Calculated properties

| formula | symmetry | system | experimental value | method | remark | result |
|---|---|---|---|---|---|---|
| Sc6WN8 | Fm-3m | - | - | r2SCAN | - | formation energy per atom -1.80 eV/atom |
| C8H6Cl2O2 | P-1, #2 | - | - | r2SCAN+rVV10 shifted to the HSE06 gap | - | real part of the refractive index at 589 nm with the electric field 24° off the a axis 1.56; index of refraction at 45° to the b-axis for a wavelength of 589 nm 1.88; n(589 nm) at 40° from c 2.02 |
| Ge3O10Sr4 | I4/mmm, #139 | - | - | r2SCAN | - | K0 162 GPa |
| calcium plutonium chloride CaPuCl6 | R-3, #148 | - | - | r2SCAN+rVV10 | - | absolute local spin moment on Pu including SOC 3.67 μ_B; total spin magnetic moment with spin-orbit coupling 3.84 μB per formula unit |
| strontium indium oxide Sr3In2O6 | I4/mmm, #139 | -0.75% biaxial strain in the (001) plane | - | r2SCAN | - | mean atomic volume 15.7 Å3/atom |
| Zr-W-Co compound Zr2WCo3 | R-3m, #166 | - | - | r2SCAN | - | ρλ figure of merit along the worst transport axis 30.0 ×10⁻¹⁶ Ω m² |
| zinc indium zirconium nitride ZnIn2ZrN4 | I-4, #82 | - | - | SevenNet-0+D3(BJ) (machine-learned potential) | - | minimum optical phonon frequency ω_min at the Γ point (imaginary modes negative) 116.3 cm⁻¹ |
| La-Bi compound La2Bi | I4/mmm, #139 | (101) slab, outermost layer La, subsurface La and Bi | - | r2SCAN+rVV10 | - | vacuum work function 2.79 eV |
| sodium copper hydride Na2CuH3 | Cmce, #64 | Na interstitial (Na_i) | - | r2SCAN with HSE06 band edges | - | number of unpaired electrons in the +1 charge state 0.00; number of unpaired electrons in the 0 charge state 1 |
| nickel germanide NiGe | C2/m, #12 | - | - | r2SCAN | - | Re εr at 633 nm wavelength -1.5; optical dielectric constant (imaginary part, 633 nm) 19 |
| magnesium zinc oxide Mg3ZnO4 | Cmmm, #65 | self-localized electron | - | r2SCAN | no self-trapped carrier was found | self-trapping energy EST 0.00 eV |
| thallium strontium holmium chloride TlSrHoCl6 | P-31c, #163 | - | - | r2SCAN+rVV10 | - | Ho–Cl nearest-neighbor distance 2.62 Å; Sr–Cl nearest-neighbor distance 2.88 Å; Tl–Cl nearest-neighbor distance 3.17 Å |
| FeIr2MnTa2Zn2 | P-4m2, #115 | - | - | r2SCAN | metallic, and in good metals electrons carry most of the heat | Pugh's ratio B/G 3.04; longitudinal sound velocity vL 4.49 km s⁻¹; vt 2.15 km s⁻¹; mean sound speed 2.42 km s⁻¹; Debye temperature (ΘD) 295 K; minimum lattice thermal conductivity κ_min 0.82 W/m-K |
| La3Ni2Rh2Ge4 | Immm, #71 | configurationally random alloy | - | r2SCAN | - | ΔE_mix 12.0 meV/atom; interaction parameter Ω 0.132 eV per shared site; mass per unit volume 7.80 g/cm3; volume expansion relative to Vegard's rule 0.2 % |
| B2Fe3O6 | Pnnm, #58 | - | - | r2SCAN+U | - | mean on-site interatomic force constant (IFC) for Fe 151 N/m; mean on-site interatomic force constant (IFC) for B 595 N/m; mean on-site interatomic force constant (IFC) for O 307 N/m |
| Ga(IO3)3 | P63 | - | - | r2SCAN | - | I–O nearest-neighbor distance 1.79 Å; Ga–O nearest-neighbor distance 1.97 Å |
| Bi2O9Se3 | P2_1/c, #14 | Li at an interstitial site (Li_i) | - | HSE06 | further charges may be stable | transition level ε(0/+) measured from the VBM 3.76 eV; transition level ε(0/+) measured down from the CBM 1.01 eV |
| LiIn2AsSe2 | I-4m2 | - | - | HSE06 | - | theoretical band gap 1.46 eV |
| Ca-Ag compound Ca2Ag5 | Ibam, #72 | - | - | r2SCAN | - | formation energy per atom -0.21 eV/atom |
| Ta-Mo compound TaMo3 | Immm, #71 | - | - | MACE-MPA-0 (machine-learned potential) | - | mean atomic volume 16.3 Å3/atom |
| bcc Cs | - | - | bulk modulus 2 GPa (measurement temperature between 1 and 300 K) | HSE06+D3 | - | K0 2 GPa |
| film of hexagonal LaBr3 (10-10) on hexagonal PrBr3 (10-10) | - | - | - | r2SCAN+rVV10 | - | interfacial work of separation 0.438 J m⁻²; minimum interfacial distance 3.17 Å; interface dipole -0.0681 eV |
| amorphous Ge–As–Te–Se (44 at.% Ge, 26 at.% As, 10 at.% Te and 20 at.% Se) | - | - | - | r2SCAN with HSE06's shift | a learned potential made the glass | real part of the refractive index at 1550 nm 4.152 |
| potassium scandium selenide KScSe2 | - | (11-20)-cut slab, about 14 Å thick (on the ordered crystal's own axes) | - | PBEsol | - | theoretical direct band gap 1.375 eV |